Calculated properties

Y3Sc2Al3O12 (space group Ia-3d) by r2SCAN+rVV10 -> total magnetic moment per atom 0.00 Bohr magnetons per atom